{"compound": "InCdCsCl6", "space_group": "P312", "method": "r²SCAN+rVV10", "conduction-band density-of-states effective mass [m₀]": 0.71, "effective conduction band density of states (300 K) [cm⁻³]": 1.5e+19, "energy of the next conduction band above the lowest one [eV]": 1.09, "effective mass of holes [m₀]": 9.4, "hole DOS mass mdh [m₀]": 19, "hole effective density of states (Nv) at 300 K [cm⁻³]": 2.1e+21}
{"compound": "In5Ba6N (0001)", "space_group": "R-3c", "system": "terminated by half a layer of N, with In beneath", "method": "DFT (r2SCAN)", "work function [eV]": 2.67}
{"compound": "SrKPS4", "space_group": "Pnma", "method": "r²SCAN+rVV10", "me* along b [m₀]": 0.51, "me*[001] [m₀]": 1.3}
{"compound": "MoMg3N3", "space_group": "Cmcm", "method": "DFT (r2SCAN)", "remark": "may be too low, without LO-TO splitting", "phonon cutoff frequency [cm⁻¹]": 828}